Computed values

According to r2SCAN, for the best-conducting or the mean polarisation, Li4Au2InSn [#115] has a lowest plasmon energy for the electric field along the most conductive direction or averaged over directions of 2.63 eV.
At the r2SCAN, for the best-conducting or the mean polarisation level, SrCa7Pd2 [C2/m] shows a lowest plasmon energy for the electric field along the most conductive direction or averaged over directions of 9.13 eV.